InSiS$_3$ in #162 | r2SCAN+rVV10 | total spin moment per formula unit: 0.00 μB
Ag$_2$NiF$_4$ in #55 | HSE (remark: the magnetic order is undecided) | net magnetic moment: 0.00 μB per formula unit
SrCaCuO3 in Imm2 | r2SCAN+U | magnetic moment per formula unit: 0.00 μB
Cs2PSe5 in P-1 | r2SCAN+rVV10 | magnetic moment: 0.00 μB per formula unit
Ta$_3$V$_2$Ru in #123 | r²SCAN | magnetic moment: 0.00 μB/formula unit
BaFeF4 in Cmc21 | B3LYP (remark: in its own antiferromagnetic order) | net magnetic moment: 0.00 μB/formula unit
Co$_2$Al$_2$SiGe in #74 | GAM | magnetic moment per formula unit: 0.18 μB
Pd2HfGa in Fm-3m | B3LYP | total magnetic moment: 0.00 μB per formula unit
MnRuAs in #189 | GGA-PBE | net moment: 3.98 μB per formula unit
RbCd$_6$ in #162 | r2SCAN+rVV10 | magnetic moment: 0.00 μB/formula unit
NbFeBeAl in #216 | r²SCAN | net moment: 0.00 μB/formula unit
Li3FeP8O24 in C2 | r2SCAN+U | magnetic moment: 7.00 μB/formula unit
CaMn3N3 in P21/m | r²SCAN | total spin moment: 0.00 μB per formula unit
antiperovskite Ca$_3$PbO | GGA-PBE | magnetic moment: 0.00 μB per formula unit
TlBa2SbO6 in Fm-3m | r²SCAN | net magnetic moment: 0.00 μB/formula unit
V$_3$MoO$_6$ in #146 | r2SCANh | net magnetic moment: 0.00 μB per formula unit